{"compound": "Pt₂CuIn intermetallic", "space_group": "P4/mmm", "method": "DFT (r2SCAN)", "ρ_a(300 K) [μΩ·cm]": 9.0, "resistivity ρ_c at T = 300 K [μΩ·cm]": 5.2}
{"compound": "Hf₄BiAsP₂", "space_group": "P6̄m2", "method": "DFT (r2SCAN)", "ρ_a(300 K) [μΩ·cm]": 30, "resistivity ρ_c at T = 300 K [μΩ·cm]": 58}
{"compound": "ordered W₀.₇₅Mo₀.₂₅", "space_group": "P4/mmm", "method": "PBEsol + spin-orbit coupling", "ρ_a(300 K) [μΩ·cm]": 6.0, "resistivity ρ_c at T = 300 K [μΩ·cm]": 5.9}